DFT results

| crystal | symmetry | case | theory | remark | result |
|---|---|---|---|---|---|
| amorphous La2Si2O7 | - | N on O's site, mean over sites | HSE | this method missed its lab check; a learned potential made the glass | ε_vert(0→+1) − E_VBM -0.02 eV; vertical charge transition level below the CBM, charge 0 to +1 5.88 eV; ε_vert(0→-1) − E_VBM 3.62 eV; vertical charge transition level below the CBM, charge 0 to -1 2.22 eV; ε_vert(-1→0) − E_VBM 0.70 eV; vertical charge transition level below the CBM, charge -1 to 0 5.14 eV |
| CaLaZnIn | Imm2 | - | HSE12s | - | computed E_gap 0.00 eV |
| Y4As2S3 | P2/m | - | r²SCAN+D4 | - | formation energy -2.08 eV atom⁻¹ |
| BaCa3Zn2 | C2/m | - | r²SCAN | - | volume 35.9 Å³/atom |
| alpha-TeVO4 | P21/c | In substituting for V, 1 in 8 | GGA-PBEsol | - | substitutional energy 2.66 eV |
| Au3VTe4 | P-43m | (100) slab | r²SCAN+rVV10 | - | surface energy σ 0.43 J m⁻² |
| La2NiIr3Sn4 | P-4m2 | - | r²SCAN | - | volume 21.8 Å³/atom |
| K2NiBr6 | Fm-3m | - | r²SCAN+U+rVV10 | - | bare Drude plasma energy 1.75 eV; lowest volume plasmon energy E_p 1.54 eV; spectral width of the transmission window above the plasmon 0.57 eV; fraction of incident sunlight absorbed by an opaque specimen 72 %; luminous transmittance T_lum for a 10 nm thin film 82 %; mean imaginary dielectric constant ε₂ due to interband transitions at wavelengths of 800 to 2500 nm 9.0 |
| Ca4ZnTa3N8 | R-3m | - | r²SCAN | - | volume-normalized absorption cross section of a small nanosphere in water (400–700 nm) 6.2 μm²/μm³; volume-normalized absorption cross section of a small nanosphere in water (700–1350 nm) 13 μm²/μm³ |
| Y2Ir9B6 | P6/mmm | - | r²SCAN | - | DOS at the Fermi level (SOC included) 0.18 per eV per atom; cohesive energy E_c including the spin-orbit interaction 6.68 eV atom⁻¹ |
| CrFeCoGe | Imm2 | - | r²SCAN | - | average atomic basin volume of chromium from Bader analysis 9.9 Å³; average atomic basin volume of iron from Bader analysis 11.6 Å³; average atomic basin volume of cobalt from Bader analysis 11.8 Å³; average atomic basin volume of germanium from Bader analysis 13.8 Å³ |
| Ba2V4Te3O18 | C2/c | on the r2SCAN structure | HSE | - | computed E_gap 4.20 eV |
| dizirconium silicide | I4/mcm | +2.4% uniaxial strain along [110], other dimensions held | CHGNet 0.3.0 (machine-learned potential) | - | total energy per atom referenced to zero strain 5.613 meV/atom; σ (uniaxial, tension positive) 4.008 GPa |
| BaPt4In | F-43m | - | r²SCAN | - | nearest-neighbour Pt–Pt distance 2.74 Å; nearest-neighbour bond length d(Ba–Pt) 3.23 Å; nearest-neighbour bond length d(Pt–In) 3.23 Å |
| Hf5Ge3 (10-10) (P6_3/mcm)/Al5C3N (0001) (P6_3/mmc) interface | - | - | r²SCAN+rVV10 | - | shortest nearest-neighbour distance across the interface 2.51 Å; interface dipole 0.987 eV |
| ZnFeAlO4 | Imma | - | r²SCAN+U | - | net magnetization 0.00 Bohr magnetons per atom |
| CoNbVO6 | P1 | - | SevenNet-l3i5 (machine-learned potential) | without LO-TO splitting | highest optical phonon frequency at Γ 897 cm⁻¹ |
| Sc3IrAg2 | Cmmm | - | r²SCAN | - | volume-normalized absorption cross section of a small nanosphere in water (400–700 nm) 24 μm²/μm³; volume-normalized absorption cross section of a small nanosphere in water (700–1350 nm) 8.2 μm²/μm³ |
| Y2ScTe | Amm2 | - | r²SCAN+rVV10 | - | average atomic basin volume of yttrium from Bader analysis 22.6 Å³; average atomic basin volume of scandium from Bader analysis 26.1 Å³; average atomic basin volume of tellurium from Bader analysis 38.0 Å³ |
| LaCu2InO4 | P-3m1 | - | r²SCAN | - | effective mass of electrons 0.52 m_0 |
| magnesium dimolybdate | P2_1/c | (100) slab, O termination above O and Mo, from the bulk band edges | r²SCAN | - | surface IP 9.63 eV |
| Rb2Hf3OF12 | R-3m | at 300 K | r²SCAN | - | median group velocity of heat-carrying phonons along the direction of lowest thermal conductivity 1.0 km/s; median τ of heat-carrying phonons along the direction of lowest κ 10 ps |
| pyrochlore Tm2Mn2O7 | - | - | HSE | 4f levels left out | computed E_gap 2.81 eV |
| URh2Ge2 | P4/nmm | (100) slab, 4.1 Å film | HSE | not the ground state; doubtful: it includes the strain energy of another functional's geometry | surface energy σ 1.42 J m⁻² |
| Li2UO4 | Pnma | - | r²SCAN | - | bulk-to-shear modulus ratio 1.85; longitudinal acoustic velocity 4.64 km/s; shear sound velocity 2.60 km/s; Debye sound velocity v_D 2.89 km/s; Debye temp. 380 K; minimum lattice contribution to the thermal conductivity 1.1 W m⁻¹ K⁻¹ |
| Be2CdHgTe4 | I-4 | - | HSE | - | computed E_gap 2.01 eV |
| Re3Se2Te4 | P-6m2 | - | r²SCAN | - | net magnetization 0.29 Bohr magnetons per atom |
| V8Mn2Fe | C2/m | - | r²SCAN | - | worst-axis resistivity scaling figure of merit ρ_0 × λ 12.7 ×10⁻¹⁶ Ω m²; spin polarisation of the current 36 % |
| W5TaN6 | P3m1 | - | rMS-RPBEl | - | density of states N(E) averaged over approximately E_F ± 0.4 eV 0.664 states/eV per atom |
| Ca3AuGa3Ge2 | P-62m | - | r²SCAN | - | interband part of Im ε(ω) at a photon energy of 3 eV 15; interband part of Im ε(ω) at a photon energy of 5 eV 6.2 |
| In5P3As2 | C2 | (100) surface, 14.1 Å film | HSE | - | surface IP 4.75 eV |
| tristrontium diarsenide | Pnma | - | r²SCAN+rVV10 | - | specific heat c_v at 298 K 0.294 kJ/(kg K) |